PBEsol predicts that Mo2Fe3Co in P63/mmc has a unit cell volume of 140.7 Å³, a number of atoms in the cell of 12 and a volume per atom of 11.72 Å³.